Simulation summary

hybrid DFT (HSE06) predicts that BaMgAsBr (P4/nmm) (+2% biaxial strain in the (110) plane) has a lowest optical phonon frequency at Γ (imaginary shown as negative) of 29.31 cm^-1. DFT (r2SCAN) predicts that YSnF<sub>7</sub> (P2<sub>1</sub>/c) (at 300 K) has a lattice thermal conductivity κ<sub>L</sub> in the a direction of 2.4 W/(m·K), a lattice contribution to the b-axis thermal conductivity of 2.3 W/(m·K) and a κ<sub>L</sub> along c of 2.5 W/(m·K). DFT (r2SCAN) gives sodium dihydrogen phosphate (P2<sub>1</sub>/c) an elastic constant C<sub>11</sub> of 70.3 GPa, an elastic constant C<sub>12</sub> of 33.8 GPa, an elastic constant C<sub>13</sub> of 25.0 GPa, an elastic constant C<sub>22</sub> of 83.6 GPa, an elastic constant C<sub>23</sub> of 22.1 GPa and an elastic constant C<sub>33</sub> of 41.5 GPa. hybrid DFT (HSE06) predicts that Ga3AlNSb2As (Pm) has an enthalpy of formation of -0.19 eV per atom.